Simulation summary

C₁₅H₁₄O₇ [P2₁, #4]
functional: r2SCAN+rVV10
distance to the next valence band: 0.00 eV

C₂Ga₂MoTa₃ [P3m1, #156]
functional: r2SCAN meta-GGA
remark: metallic, and in good metals electrons carry most of the heat
electronic thermal conductivity by Wiedemann Franz at 300 K: 27 W/(m K)
bulk over shear modulus: 1.80
longitudinal sound speed: 5.50 km/s
transverse sound speed: 3.11 km/s
mean sound speed: 3.46 km/s
Debye temperature: 427 K
minimum lattice thermal conductivity: 1.1 W/(m K)